DFT results

We ran r2SCAN meta-GGA on tetragonal NbVGa₂ [P4/mmm, no. 123] and found that its volume per atom is 15.2 Å³ per atom.

We ran r2SCAN meta-GGA on LaRh5Sb2 [Immm] and found that its E_form is -0.54 eV atom⁻¹.

When rhombohedral CaAg₂Au₄Ge [R3̄m, no. 166] is calculated with r2SCAN meta-GGA, the V_zz(Ca) is 0.44 ×10²¹ V/m², the EFG asymmetry parameter η at the Ca site is 0.00, the magnitude of the Ca quadrupole coupling constant is 0.435 MHz, the position of the highest-frequency peak in the calcium NQR spectrum is 0.093 MHz and the EFG asymmetry parameter η at the Ag site is 0.00.

We ran r2SCAN meta-GGA on a monoclinic Ba₃B₆O₁₁F₂(100) slab [P2₁, no. 4] (outermost layer O, subsurface 2 Ba) and found that its specific surface energy is 0.90 J m⁻².

When electron carriers in orthorhombic SrLa₂O₄ [Cmcm, no. 63] is calculated with HSE06+SOC, the Seebeck coefficient S at T = 900 K and doping concentration 1e+18 cm⁻³ is -619 μV K⁻¹, the Seebeck coefficient S at T = 900 K and doping concentration 1e+19 cm⁻³ is -421 μV K⁻¹, the Seebeck coefficient S at T = 900 K and doping concentration 1e+20 cm⁻³ is -229 μV K⁻¹ and the Seebeck coefficient S at T = 900 K and doping concentration 1e+21 cm⁻³ is -78 μV K⁻¹.

We ran optB86b-vdW on Ca2Pd2Bi [P4/mbm] and found that its density of states within about 0.2 eV of the Fermi energy is 0.425 states/eV per atom.

When hexagonal SrNiO₃ (strontium nickelate) [P6₃mc, no. 186] is calculated with r²SCAN+U, the pressure coefficient of the band gap dE_g/dP is -1.9 meV/GPa, the calculated dE_g/d ln V is 0.16 eV, the calculated rate of change of the minimum vertical gap with the natural logarithm of volume is 0.48 eV and the K is 85.4 GPa.

We ran DD-r²SCANH with spin-orbit coupling on rhombohedral Cd₅Te₄S [R3m, no. 160] and found that its DD-r²SCANH direct–fundamental gap difference E_g,dir − E_g is 0.00 eV.

When Ba2CoZn4 [I4/mmm] is calculated with r2SCAN meta-GGA, the average Bader volume per Ba atom is 31.5 Å^3, the average Bader volume per Co atom is 16.6 Å^3 and the average Bader volume per Zn atom is 27.9 Å^3.

When tetragonal BaPbF₄ [P4/mmm, no. 123] is calculated with r2SCAN meta-GGA, the E_form is -3.36 eV atom⁻¹.

When monoclinic LiPr₂OsO₆ [P2₁/c, no. 14] is calculated with r²SCAN shifted to the HSE06 gap (remark: 4f levels left out), the calculated absorption onset relative to the band gap is 0.31 eV, the photon energy hν at the 10 per micron onset of direct absorption is 2.89 eV, the α_dir(589 nm) is 0.00 per μm and the ideal solar cell efficiency for a 0.5 μm thick absorber with direct absorption only is 7.5 %.

We ran r²SCAN with HSE06 band edges on an erbium dopant on a titanium site in baddeleyite-type titanium(IV) oxide [P2₁/c, no. 14] (at the defect's most favorable μ limit) and found that its charge-state +1 formation energy (E_F at the VB maximum) is 2.83 eV, its charge-state 0 formation energy (E_F at the VB maximum) is 3.04 eV and its charge-state -1 formation energy (E_F at the VB maximum) is 3.46 eV.

We ran r2SCAN meta-GGA on orthorhombic Zr₃NiIr₂Zn₂In [Amm2, no. 38] and found that its reflectance (λ = 450 nm) is 55 %, its reflectance (λ = 550 nm) is 55 %, its reflectance (λ = 633 nm) is 53 % and its reflectance (λ = 650 nm) is 53 %.

We ran bond-order (force field) on tetragonal Cd₂Zn₃Te₅ [I4̄m2, no. 119] (strained +2.4% in shear between [100] and [001]) and found that its lowest optical phonon frequency at Γ (imaginary shown as negative) is 44.16 cm⁻¹.

We ran r²SCAN shifted to the HSE06 gap on AgNb4O9(AsO4) [Cmcm] and found that its photon energy hν at the 1 per micron onset of direct absorption is 4.10 eV, its calculated absorption onset relative to the band gap is 0.21 eV, its photon energy hν at the 10 per micron onset of direct absorption is 4.72 eV, its α_dir(589 nm) is 0.00 per μm and its ideal solar cell efficiency for a 0.5 μm thick absorber with direct absorption only is 0.0 %.

When Ti2CoCu [I4/mmm] is calculated with r2SCAN meta-GGA, the unit-cell edge length a is 3.859 Å, the lattice constant c is 14.76 Å, the ρ is 6.592 g/cm^3 and the average distance from each atom to its closest neighbor is 2.529 Å.

We ran r2SCAN meta-GGA on tetragonal CaMgCuGe₂ [I4̄m2, no. 119] and found that its V_zz(Ge) is -6.99 ×10²¹ V/m², its EFG asymmetry parameter η at the Ge site is 0.58, its magnitude of the Ge quadrupole coupling constant is 33.1 MHz and its position of the highest-frequency peak in the germanium NQR spectrum is 5.37 MHz.

We ran r²SCAN+rVV10 on a trigonal Mg₂CdCl₆(0001) slab [P3̄1m, no. 162] and found that its specific surface energy is 0.10 J m⁻².

We ran r2SCAN meta-GGA on cubic BC [Fm3̄m, no. 225] and found that its volume per atom is 5.8 Å³ per atom.

When monoclinic ZnAl₂B₂ON₄ [P2₁, no. 4] is calculated with r2SCAN meta-GGA, the calculated min. direct gap is 2.48 eV.

When trigonal TlBaPuCl₆ [P3̄1c, no. 163] is calculated with r²SCAN+rVV10 shifted to the HSE06 gap, the n(E ⊥ c) at 589 nm is 1.72 and the refractive index for 589 nm light polarised parallel to the c-axis is 1.67.

When tetragonal Cu₇Ag [P4/mmm, no. 123] is calculated with r2SCAN meta-GGA, the percentage change in lattice constant a for a volume change of 1% is 0.29 and the % change in c per 1% change in cell volume is 0.42.

We ran r2SCAN meta-GGA on monoclinic In₂Sb [C2/m, no. 12] (remark: without LO-TO splitting) and found that its highest phonon wavenumber at q = 0 (without LO–TO splitting) is 117 cm⁻¹.

We ran r²SCAN+rVV10 on triclinic BaAg₂GeTeSe₃ [P1, no. 1] and found that its E_hull is 25 meV/atom, its E_coh is 3.67 eV atom⁻¹, its ρ is 5.93 g/cm^3 and its formation energy with SOC is -0.766 eV atom⁻¹.